First-principles data

SnSeCl (space group P-1) | r²SCAN+rVV10 | Bader partial charge averaged over Sn sites: 1.30 e | Bader partial charge averaged over Se sites: -0.66 e | Bader partial charge averaged over Cl sites: -0.63 e
NiPt (space group Pm) | r2SCAN | Ni 3d PDOS per atom integrated over occupied states: 8.7 | centre of gravity of the occupied Ni 3d states with respect to the Fermi energy: -2.23 eV | Pt 5d PDOS per atom integrated over occupied states: 9.0 | centre of gravity of the occupied Pt 5d states with respect to the Fermi energy: -3.68 eV
PdPtAu14 (space group Amm2) | r2SCAN | density of states at the Fermi level: 0.30 per eV per atom
LaPt2P2 (space group P4/nmm) | r2SCAN | Bader partial charge averaged over La sites: 1.67 e | Bader partial charge averaged over Pt sites: -0.62 e | Bader partial charge averaged over P sites: -0.22 e